Simulation summary

According to r2SCAN, Al$_{2}$B$_{3}$N$_{4}$As (Imm2) has a shear modulus (Hill average) of 172.6 GPa, a Young's modulus (Hill average) of 415.3 GPa, a Poisson's ratio (Hill average) of 0.203, a Vickers hardness (empirical estimate) of 26.07 GPa and a longitudinal speed of sound in a polycrystal of 10.81 km/s. At the r²SCAN+rVV10 level, C$_{10}$H$_{9}$ClCuN$_{2}$O$_{5}$ (C2/m) shows a field gradient Vzz (N) of -5.72 ×10²¹ V/m², a field gradient's asymmetry (N) of 0.00, a quadrupole coupling size (N) of 2.83 MHz, a highest NQR line (N) of 2.12 MHz, a field gradient Vzz (Cu) of -5.49 ×10²¹ V/m² and a field gradient's asymmetry (Cu) of 0.06. According to r²SCAN+rVV10, amorphous SiO$_{2}$-B$_{2}$O$_{3}$ (molar ratio 88.9:11.1) (remark: a learned potential made the glass; the cells have voids) has a longitudinal speed of sound of 5.37 km/s and a transverse speed of sound of 3.17 km/s. At the HSE06 level, Sm on Mg's site in MgSO4·H2O (C2/c) (remark: 4f levels left out) shows a transition level above valence band (+1/-1) of 4.79 eV, a transition level below conduction band (+1/-1) of 2.88 eV, a transition level above valence band (-1/-3) of 5.44 eV and a transition level below conduction band (-1/-3) of 2.23 eV. According to r²SCAN+rVV10, FrAuPaTe$_{3}$ (Cmcm) has an electron mass (along a) of 3.0 m_e, an electron mass (along c) of 32 m_e and an electron mass (along b) of 36 m_e. According to HSE06, (H$_{3}$O)Na$_{3}$(UO$_{2}$)$_{2}$(SeO$_{3}$)$_{4}$·H$_{2}$O (P-1) has a calculated least direct gap of 3.89 eV, a calculated band gap with spin-orbit coupling of 3.67 eV and a calculated least direct gap with spin-orbit coupling of 3.68 eV. According to r2SCAN, Sc$_{5}$As$_{4}$Te(105) (Immm) has a surface energy of 0.66 J/m2. According to r2SCAN, CaMnHf$_{2}$Se$_{6}$ (I4$_{1}$/amd) has a net magnetic moment of 0.00 μB/atom. According to r²SCAN+rVV10, Rb$_{2}$ZnTe$_{2}$ (Ibam) has an energy above hull of 0.0 meV/atom, a cohesive energy of 2.71 eV/atom, a density of 4.30 g/cm³ and a formation energy with spin-orbit coupling of -1.032 eV/atom. At the r2SCAN level, LaNiSb (P6$_{3}$mc) shows a reflectance (450 nm) of 34 %, a reflectance (550 nm) of 42 %, a reflectance (633 nm) of 46 % and a reflectance (650 nm) of 47 %. At the PBE+D3 level, monoclinic double perovskite Sr$_{2}$YbNbO$_{6}$ shows a formation energy of -3.03 eV/atom. At the r2SCAN level, Hf$_{2}$NiCu$_{3}$ (P4mm) (remark: metallic, and in good metals electrons carry most of the heat) shows a bulk over shear modulus of 2.57, a longitudinal sound speed of 4.54 km/s, a transverse sound speed of 2.30 km/s, a mean sound speed of 2.58 km/s, a Debye temperature of 314 K and a minimum lattice thermal conductivity of 0.85 W/(m K). At the r2SCAN level, ZrO2 (P42/nmc) (-1% uniaxial strain along [001]) shows a mean transverse strain of 0.107 %. At the HSE06 level, KTh$_{2}$(PO$_{4}$)$_{3}$ (C2/c) shows a calculated least direct gap of 7.03 eV, a calculated band gap with spin-orbit coupling of 7.05 eV and a calculated least direct gap with spin-orbit coupling of 7.05 eV. According to r2SCAN, MgAlVO$_{4}$ (Imma) has a mean field temperature of 435 K and a Curie Weiss temperature of -382 K. At the HSE06 level, Fr$_{2}$KGa$_{9}$ (I-4m2) shows a calculated band gap of 0.51 eV. According to r2SCAN, Sc$_{4}$Pt$_{3}$Ge (R-3m) has a permittivity at 633 nm (ε1) of -2.1 and a permittivity at 633 nm (ε2) of 8.8. According to r2SCAN, Pr$_{2}$O$_{2}$S (P-3m1) (absolute temperature 600 K) has a lattice thermal conductivity (a) of 7.2 W/(m K), a lattice thermal conductivity (b) of 7.2 W/(m K) and a lattice thermal conductivity (c) of 4.9 W/(m K). At the r2SCAN level, CaAlSiN3 (P21) (at 600 K) shows a frequency below which heat is carried (50%) of 84 cm-1 and a frequency below which heat is carried (90%) of 363 cm-1. According to HSE06, interstitial Zn in amorphous Ta2O5 (mean over sites) (remark: this method missed its lab check; a learned potential made the glass; only 1 of 6 sites gave a value) has a vertical level above valence band (charge +1 to 0) of 4.83 eV and a vertical level below conduction band (charge +1 to 0) of 0.03 eV. According to r²SCAN+rVV10, C$_{16}$H$_{12}$Cl$_{4}$CuN$_{2}$O$_{5}$ (P-1) has a field gradient Vzz (Cu) of -13.8 ×10²¹ V/m², a field gradient's asymmetry (Cu) of 0.97, a quadrupole coupling size (Cu) of 73.5 MHz and a highest NQR line (Cu) of 42.1 MHz. According to r²SCAN + spin-orbit coupling, FeRhSe$_{2}$ (P-4m2) has a magnetic anisotropy constant of 0.28 MJ/m³ and a magnetic anisotropy energy of 0.14 meV per magnetic atom. According to r2SCAN, La$_{5}$In$_{2}$Si (Pbam) has an electrons per atom (filled shells, La 5d) of 2.2, a band centre from the Fermi level (filled shells, La 5d) of -1.49 eV, an electrons per atom (filled shells, La 4f) of 0.1, a band centre from the Fermi level (filled shells, La 4f) of -0.96 eV, an electrons per atom (filled shells, In 5s) of 1.2 and a band centre from the Fermi level (filled shells, In 5s) of -5.19 eV. According to HSE06, the (11-20) surface of Zr3N4 (R-3m) (3.4 Å film) has a surface electron affinity of 2.57 eV. At the PBEsol + spin-orbit coupling level, rock-salt LaTe (Fm-3m) shows a root mean square Fermi speed of 0.65 ×10⁶ m/s, a coupling weighted logarithmic mean phonon energy of 9.1 meV, a coupling weighted root mean square phonon energy of 11 meV, a lambda times mean square phonon energy of 48 meV², a phonon energy below which half of lambda lies of 9.6 meV and a highest phonon energy of 19 meV. At the r²SCAN+rVV10 level, Bi2Se (P-3m1) shows a states at Fermi level with spin-orbit coupling of 0.08 per eV per atom. At the rVV10 level, SiSe$_{2}$ (P6$_{3}$/mmc) (remark: doubtful) shows a density of states within about 0.2 eV of the Fermi level of 0.468 states/eV per atom. At the r²SCAN+rVV10 level, P63/mmc Ti2AlN(10-10) on Pnma NiSi(001) shows a work of separation of 2.48 J/m², a shortest distance across of 1.86 Å and a contact potential of -0.61 eV. At the HSE06 level, the (010) surface of CsCdAuS2 (Cmme) (ending in half a plane of Cs over S, from the bulk band edges) shows a surface electron affinity of 0.06 eV. At the r²SCAN+rVV10 level, W(110)/monolayer arsenene (remark: the sheet didn't stay whole) shows a unrelaxed work of separation of 2.694 J/m², a spacing of 2.324 Å, a work function of the contact of 5.053 eV and a change of vacuum level on adding the sheet of -0.467 eV. At the r²SCAN+U level, MnScF$_{7}$ (P2$_{1}$) shows an elastic constant (C11) of 81.0 GPa, an elastic constant (C12) of 26.0 GPa, an elastic constant (C13) of 25.2 GPa, an elastic constant (C22) of 99.6 GPa, an elastic constant (C23) of 27.7 GPa and an elastic constant (C33) of 140 GPa. At the r²SCAN+rVV10 level, Pt3AuBi8 (R-3) shows an interband ε2 (0.5 eV) of 57, an interband ε2 (0.75 eV) of 45, an interband ε2 (1 eV) of 52, an interband ε2 (1.25 eV) of 48, an interband ε2 (1.5 eV) of 40 and an interband ε2 (2 eV) of 33.